DFT results

Crystal, Space group, Case, Functional, Remark, Result
Ca-Cu-Ag compound Ca2CuAg3, Fmmm, -, r2SCAN, -, "free-carrier plasma energy without interband screening 5.67 eV; minimum principal-axis bare plasma energy ħω_p,min 4.87 eV; position of the lowest plasmon resonance 8.47 eV; −ε_1/ε_2 at 633 nm 0.81; solar absorptance of an opaque sample 30 %; visible light transmission (VLT) through a 10 nm film 37 %"
magnesium selenate (MgSeO4), Pnma, "O interstitial, chemical potentials set by the host's decomposition products", r2SCAN with HSE06 band edges, -, defect formation energy at the valence band maximum (q = +2) 0.03 eV; defect formation energy at the valence band maximum (q = +1) 1.04 eV; defect formation energy at the valence band maximum (q = 0) 2.66 eV; defect formation energy at the valence band maximum (q = -1) 6.61 eV; defect formation energy at the valence band maximum (q = -2) 10.03 eV
La-Pd-Pt compound LaPd3Pt2, P6/mmm, -, r2SCAN, -, calculated E_g^SOC 0.00 eV
indium sulfide (In7S10), R32, -, r2SCAN and r2SCAN+rVV10, signs depend on the cell's orientation, electro-optic coefficient r41 -1.38 pm/V; electro-optic coefficient r11 -0.44 pm/V
silver zinc gallium sulfide (AgZn2GaS4), Ama2, -, r2SCAN-L, -, directionally averaged hole effective mass (harmonic mean) 0.513 mₑ
lithium tantalum oxide (Li15Ta16O48), R3, -, r2SCAN, -, bulk modulus of elasticity 126 GPa
I41/a BaMoO4(001) on P4mm PbTiO3(100), -, -, r2SCAN+rVV10, -, W_sep 1.14 J/m²; minimum distance across the interface d_min 2.18 Å; interface dipole potential -0.657 eV
VTe2, R3m, "sheet, 2 layers", r2SCAN+D3(BJ), -, energy of cleavage 0.42 J/m²
BaSr3Bi2O, I4mm, "(110) surface, ending in half a plane of Sr over BaSrBi2O, from the bulk band edges", r2SCAN+rVV10, -, surface EA 1.47 eV
Co-Al-Ga compound Co3AlGa2, P-3m1, -, PBEsol+DMFT, -, calculated energy gap 0.00 eV
yttrium plutonium bromide (YPu2Br6), C2/m, -, r2SCAN+rVV10, -, local magnetic moment on Y -0.08 Bohr magnetons; local magnetic moment on Pu 5.35 Bohr magnetons
monoclinic indium tantalate, -, "(010) biaxial strain, ε = -1%", PBEsol, -, effective mass of electrons 1.02 mₑ
tin silicide (Sn2Si5), C2/m, -, r2SCAN+rVV10, doubtful: the gap is so narrow that the bands may be inverted, directionally averaged hole effective mass (harmonic mean) 0.176 mₑ
Ba2FeNbO6, Fm-3m, -, r2SCAN+U, -, electron DOS effective mass 7.1 mₑ; electron effective density of states (Nc) at 300 K 4.7e+20 per cm³; CB1–CB2 separation within the CBM spin channel 0.00 eV; effective mass of holes 1.5 mₑ; hole DOS mass m_dh 3.3 mₑ; N_V (300 K) 1.5e+20 per cm³
NiSb2Se4, C2/m, -, r2SCAN+rVV10 shifted to the HSE06 gap, -, calculated absorption onset energy minus bandgap 0.18 eV; direct-transition absorption onset at α = 10 × 10⁴ cm⁻¹ 1.69 eV; α at 589 nm (direct transitions only) 27 per μm; η_max of an ideal 0.5 μm thick solar cell (direct transitions only) 29.0 %
Fe7SnN2, P4/mmm, -, r2SCAN, -, reflectivity (450 nm) 52 %; reflectivity (550 nm) 56 %; reflectivity (633 nm) 55 %; reflectivity (650 nm) 55 %
Fm-3m LiI(110) on Aea2 Si2CN4(100), -, -, r2SCAN+rVV10 with HSE06 band edges, -, valence band offset of the film with respect to the substrate 1.18 eV; conduction band offset of the film with respect to the substrate 0.374 eV
GaAlSb2, R3m, interstitial Sb, HSE06, further charges may be stable, charge-state transition level (-/+) referenced to the VBM 0.67 eV; charge-state transition level (-/+) under the CBM 0.38 eV
Co2Sn3Pb, Fmm2, at 6 GPa, PET-OMat-S (machine-learned potential), -, lowest ω_opt(Γ) (< 0 if imaginary) 99.36 1/cm
zirconium rhodium silicide (ZrRh5Si), P4/mmm, -, r2SCAN, -, partial DOS of Zr 4d states at E_F per eV and Zr atom 0.44; partial DOS of Rh 4d states at E_F per eV and Rh atom 0.66; partial DOS of Si 3p states at E_F per eV and Si atom 0.22
Ni-Cu-Zn compound Ni2Cu3Zn3, P-62m, -, r2SCAN, -, reflectivity (450 nm) 59 %; reflectivity (550 nm) 53 %; reflectivity (633 nm) 56 %; reflectivity (650 nm) 60 %
Cr(SO4)2Br, C2/m, -, r2SCAN+U+rVV10, -, electron occupation of the 3d subshell per chromium atom 4.0; barycentre of the filled part of the Cr 3d band referenced to the Fermi energy -2.86 eV; electron occupation of the 3p subshell per sulfur atom 1.2; barycentre of the filled part of the S 3p band referenced to the Fermi energy -6.79 eV; electron occupation of the 4p subshell per bromine atom 4.7; barycentre of the filled part of the Br 4p band referenced to the Fermi energy -1.13 eV
Cd5ZnSeS3Te2, Cm, -, r2SCAN, -, directionally averaged hole effective mass (harmonic mean) 0.323 mₑ; ω_max(Γ) of the simulation cell 289.8 1/cm; excess enthalpy over a mechanical mixture of Cm Cd5ZnSe4Te2 and Cm Cd5ZnS4Te2 -0.806 meV atom⁻¹
cesium thallium chloride (CsTlCl4), P21/c, -, r2SCAN+rVV10, -, electron occupation of the 5p subshell per cesium atom 6.0; barycentre of the filled part of the Cs 5p band referenced to the valence band edge E_v -5.62 eV; electron occupation of the 6s subshell per thallium atom 1.0; barycentre of the filled part of the Tl 6s band referenced to the valence band edge E_v -5.71 eV; electron occupation of the 6p subshell per thallium atom 1.3; electron occupation of the 3p subshell per chlorine atom 5.5